Calculations on BiCa$_{4}$Se$_{2}$I (I4/mmm) with r2SCAN yield a unit cell volume of 484.8 Å³ and a number of atoms in the cell of 16.
Calculations on Cu3P (P63cm) with r²SCAN+rVV10 yield a cell volume (24 atoms) of 291.4 Å³ and a volume per atom of 12.14 Å³.
Calculations on PbInScBr$_{6}$ (P312) with OFR2 yield a volume of the unit cell (9 atoms) of 312.1 Å³.
With PBE, we obtain for NiCo$_{5}$Ce$_{3}$ (Imma) a cell volume V (36 atoms) of 533.2 Å³.